Computed values

When a Co atom occupying a Cu lattice site in orthorhombic copper cadmium germanium selenide is calculated with r²SCAN with HSE06 band edges, the zero-phonon transition energy for hole capture by the q = 0 defect is 0.75 eV, the Franck–Condon relaxation energy on hole trapping by the 0 charge state is 0.14 eV, the average phonon energy for hole capture in charge state 0 is 17 meV, the lower bound on the electron–phonon coupling strength (Huang–Rhys S) for hole capture at defect charge 0 is 8.1, the classical NMP hole-capture barrier (initial charge state 0) is 0.69 eV and the photoluminescence peak energy for radiative recombination of a valence-band hole with the defect in charge state 0 is 0.61 eV.

When B2CSe (I-42d) is calculated with PET-OMat-S (machine-learned potential) (remark: without LO-TO splitting), the highest Γ-point phonon frequency is 941 1/cm.

When indium gallium zinc oxide (ZnInGaO4) (Imma) (carriers: electrons) is calculated with HSE06 with spin-orbit coupling where it matters, at 300 K, the electron density-of-states effective mass (HSE06) is 0.25 m_e.

We ran r²SCAN on TiWB2 (Amm2) and found that its B0 is 294 GPa.

We ran r²SCANh on La2Zn2AsSbO2 (P4mm) (biaxial ε∥ = +0.8%, (001) plane) and found that its calculated energy gap is 1.00 eV.

We ran r²SCAN on LiSiBO4 (I-4) and found that its gravimetric heat capacity at constant volume (298 K) is 0.895 kJ/(kg K).

We ran r²SCAN+U and HSE06 on Sr4V4O11 (Pm) and found that its maximum polar LO phonon wavenumber is 788 1/cm.

When Ba3In2Ga2Ge4 (P-3m1) is calculated with r²SCAN, the number of electrons in occupied 5p states per Ba atom is 5.9, the occupied Ba 5p band center relative to the Fermi level is -13.96 eV, the number of electrons in occupied 5s states per In atom is 1.0, the occupied In 5s band center relative to the Fermi level is -6.31 eV, the number of electrons in occupied 5p states per In atom is 1.9 and the occupied In 5p band center relative to the Fermi level is -4.25 eV.